First-principles data

We ran MS1 on ScMnPt2 (P4/mmm, #123) and found that its mean density of states in a window of roughly ±0.2 eV centred on EF is 0.295 states/eV per atom, its Fermi velocity averaged over the Fermi surface is 5.120 10⁵ m/s, its spin polarization around the Fermi energy is -74.31 % and its maximum local spin moment is 3.827 Bohr magnetons.
We ran DFT (PBEsol) on ZrTi2PdSi4 (Pm, #6) (+2.4% isotropic strain within the (010) plane) and found that its mean density of states in a window of roughly ±0.2 eV centred on EF is 0.464 states/eV per atom, its strain energy per atom is 11.02 meV per atom and its mean in-plane stress σ∥ (positive = tensile) is 4.744 GPa.
When Cc Cu2SiSe3 (010) on top of Fm-3m AgCl (110) is calculated with r2SCAN+rVV10, the ideal work of separation (W_sep) is 0.82 J/m2, the shortest film–substrate distance is 2.18 Å and the dipole-induced potential shift at the interface is 0.30 eV.
When Cu2Mg7O9 (P-1, #2) is calculated with DFT (r2SCAN), the hull distance is 47 meV per atom, the atomisation energy per atom is 4.96 eV per atom and the calculated density is 4.34 g/cc.
When NaIn2UBr6 (R3) is calculated with r2SCAN+U, the V/N is 36 Å^3/atom.
We ran r2SCAN+rVV10 on Sb2SeS2 (C2/m, #12) and found that its second-order elastic constant C46 is 8.8 GPa.
When TiNi (Cmmm) (no spin) is calculated with DFT (r2SCAN), the calculated density is 6.64 g/cc, the atomisation energy per atom is 5.02 eV per atom and the total density of states (TDOS) at EF is 1.07 per eV per atom. As measured, TiNi (β, Pm-3m) has a density of 6.5 g/cm³.
When PtAu14Sn (Amm2, #38) is calculated with DFT (r2SCAN), the Fermi-level DOS including spin-orbit effects is 0.36 per eV per atom.